First-principles data

Compound & Symmetry & Functional & Result \\
\hline
RuP$_{4}$ & C2/c, no. 15 & r2SCAN meta-GGA & electron effective mass m$_{e}$* along the c direction 0.49 mₑ; b-axis electron effective mass 1.9 mₑ; effective mass of electrons normal to the (100) plane 3.4 mₑ \\
NaLu(SO4)2 & P21/m & r2SCAN meta-GGA & b-axis electron effective mass 0.98 mₑ; conduction-band effective mass along a 2.7 mₑ; electron effective mass perpendicular to the ab plane 9.2 mₑ \\